Simulation summary

1. Mn2LaGe2C in P4/mmm: PBE volume of the conventional unit cell (Z = 1) 89.06 Å³